Simulation summary

## Ge3Te2Se (P-3m1), p-type conduction
HSE06+SOC results
thermoelectric power (TEP) at 900 K with doping of 1e+18 per cubic centimetre: 125 μV/K
thermoelectric power (TEP) at 900 K with doping of 1e+19 per cubic centimetre: 244 μV/K
thermoelectric power (TEP) at 900 K with doping of 1e+20 per cubic centimetre: 204 μV/K
thermoelectric power (TEP) at 900 K with doping of 1e+21 per cubic centimetre: 96 μV/K

## Fe3Ni8(010) surface (C2/m)
DFT (r2SCAN) results
vacuum work function: 4.67 eV

## Cr2Rh5 (C2/c)
DFT (r2SCAN) results
E_form: -0.11 eV atom⁻¹

## CaYIrGa (Amm2)
DFT (r2SCAN) results
density of states at the Fermi level with spin-orbit coupling: 0.62 per eV per atom

## La2Ru2In3 (P-1)
DFT (r2SCAN) results
Re(ε) at 633 nm: 6.8
imaginary dielectric function ε2(633 nm): 24

## beta-AgI (P63mc)
revPBE+D3 results
cell parameter a: 4.566 Å
c lattice constant: 7.532 Å
experiment: a = 4.58, c = 7.49 Å (wurtzite, 93 K)

## ErPdGa2 (Cmcm), (021) surface
DFT (r2SCAN) results
γ_surf: 1.47 J/m2

## Mg3ZnTe4 (P-43m)
hybrid DFT (HSE06) results
calculated min. direct gap: 2.82 eV
calculated fundamental gap including spin–orbit effects: 2.53 eV

## ZnIn2SnO6 (R3)
hybrid DFT (HSE06) results
calculated energy band gap: 3.02 eV

## Ba8PdPt3 (R-3m)
r2SCAN+rVV10 results
calculated energy band gap: 0.00 eV

## LaCoNiSi2 (I-4m2)
DFT (r2SCAN) results
N(EF): 0.45 per eV per atom

## CoPt8Cu2 (C2/m)
r2SCAN+SOC results
upper limit of the energy product: 12 kJ/m³
spin magnetization: 0.25 T